Computed values

Within r2SCAN+rVV10, Ba6IrP2Br3 (C2/m) is found to have a rms displacement at 298 K (Ba, a) of 0.113 Å, a rms displacement at 298 K (Ba, b) of 0.112 Å, a rms displacement at 298 K (Ba, c) of 0.114 Å, a rms displacement at 298 K (Ir, a) of 0.119 Å, a rms displacement at 298 K (Ir, b) of 0.119 Å and a rms displacement at 298 K (Ir, c) of 0.135 Å.
Within r2SCAN+U, SrCeI4 (C2/c) is found to have a rms displacement at 298 K (I, a) of 0.135 Å, a rms displacement at 298 K (I, b) of 0.137 Å and a rms displacement at 298 K (I, c) of 0.138 Å.
Within r2SCAN+rVV10, NaScCl4 (Pbcn) is found to have a rms displacement at 298 K (Na, a) of 0.168 Å, a rms displacement at 298 K (Na, b) of 0.149 Å, a rms displacement at 298 K (Na, c) of 0.168 Å, a rms displacement at 298 K (Sc, a) of 0.139 Å, a rms displacement at 298 K (Sc, b) of 0.125 Å and a rms displacement at 298 K (Sc, c) of 0.114 Å.
Within r²SCAN, Bi$_{2}$ZnO$_{6}$ (P$\bar{3}$1m, No. 162) is found to have a rms displacement at 298 K (Bi, c) of 0.089 Å, a rms displacement at 298 K (Bi, perpendicular to c) of 0.066 Å, a rms displacement at 298 K (Zn, c) of 0.103 Å, a rms displacement at 298 K (Zn, perpendicular to c) of 0.096 Å, a rms displacement at 298 K (O, c) of 0.089 Å and a rms displacement at 298 K (O, perpendicular to c) of 0.086 Å.
Within r2SCAN+rVV10, K$_{5}$AuO$_{2}$Te (P4/mmm, No. 123) is found to have a rms displacement at 298 K (Te, c) of 0.131 Å and a rms displacement at 298 K (Te, perpendicular to c) of 0.129 Å.
Within r2SCAN+rVV10, RbTbCdTe$_{3}$ (Cmcm, No. 63) is found to have a rms displacement at 298 K (Rb, a) of 0.146 Å, a rms displacement at 298 K (Rb, b) of 0.149 Å, a rms displacement at 298 K (Rb, c) of 0.207 Å, a rms displacement at 298 K (Tb, a) of 0.102 Å, a rms displacement at 298 K (Tb, b) of 0.137 Å and a rms displacement at 298 K (Tb, c) of 0.109 Å.
LaBN$_{2}$ (P$\bar{1}$, No. 2) was studied in r²SCAN, where its rms displacement at 298 K (N, a) equals 0.081 Å, its rms displacement at 298 K (N, b) equals 0.098 Å and its rms displacement at 298 K (N, c) equals 0.071 Å.
alpha-sodium manganese dioxide was studied in r2SCAN+U, where its rms displacement at 298 K (Na, a) equals 0.097 Å, its rms displacement at 298 K (Na, b) equals 0.090 Å, its rms displacement at 298 K (Na, c) equals 0.093 Å, its rms displacement at 298 K (Mn, a) equals 0.078 Å, its rms displacement at 298 K (Mn, b) equals 0.055 Å and its rms displacement at 298 K (Mn, c) equals 0.079 Å.
Within r²SCAN, K$_{3}$Tm(PO$_{4}$)$_{2}$ (P2$_{1}$/m, No. 11) is found to have a rms displacement at 298 K (K, a) of 0.109 Å, a rms displacement at 298 K (K, b) of 0.120 Å, a rms displacement at 298 K (K, c) of 0.104 Å, a rms displacement at 298 K (Tm, a) of 0.080 Å, a rms displacement at 298 K (Tm, b) of 0.072 Å and a rms displacement at 298 K (Tm, c) of 0.075 Å.
Within r²SCAN, LiSr$_{2}$Be(B$_{2}$O$_{5}$)(BO$_{3}$) (P2$_{1}$/c, No. 14) is found to have a rms displacement at 298 K (O, a) of 0.102 Å, a rms displacement at 298 K (O, b) of 0.100 Å and a rms displacement at 298 K (O, c) of 0.101 Å.
BaSrNF (R3m, No. 160) was studied in r²SCAN, where its rms displacement at 298 K (Ba, c) equals 0.099 Å, its rms displacement at 298 K (Ba, perpendicular to c) equals 0.098 Å, its rms displacement at 298 K (Sr, c) equals 0.096 Å, its rms displacement at 298 K (Sr, perpendicular to c) equals 0.097 Å, its rms displacement at 298 K (N, c) equals 0.112 Å and its rms displacement at 298 K (N, perpendicular to c) equals 0.103 Å.
Within r2SCAN+U, FeTi2O5 (Cmcm) is found to have a rms displacement at 298 K (O, a) of 0.093 Å, a rms displacement at 298 K (O, b) of 0.077 Å and a rms displacement at 298 K (O, c) of 0.077 Å.